[r2SCAN+U shifted to the HSE06 gap] orthorhombic CsPbMoF6 [No. 74]: refractive index n (λ → ∞) = 1.65, electronic dielectric constant = 2.71, RI at 589 nm = 1.67, Δn (long-wavelength limit) = 0.030, birefringence value (Δn) at λ = 589 nm = 0.035, Abbe coefficient = 34